Simulation summary

DFT (r2SCAN) run on CrTe₂ in Pa3̄ (remark: the magnetic order is undecided) finished: net magnetic moment = 0.00 μB/formula unit
r2SCAN+U run on In₃CrO₆ in R3̄ finished: magnetic moment = 0.00 μB per formula unit
DFT (r2SCAN) run on Pd16S7 in I-43m finished: net magnetic moment = 0.00 μB per formula unit
DFT (r2SCAN) run on SrMgBiSb in Pnma finished: net magnetic moment = 0.00 μB/formula unit
hybrid DFT (HSE06) run on CdGaON in Pca21 finished: magnetic moment = 0.00 μB/formula unit
DFT (r2SCAN) run on Cr3Ir7 in C2/m finished: net moment = 0.00 μB/formula unit
HSE06+D3 run on sphalerite-type CdTe finished: magnetic moment = 0.00 μB/formula unit
DFT (r2SCAN) run on Mn₂NiRhN in P4/mmm finished: net magnetic moment per formula unit = 0.00 μB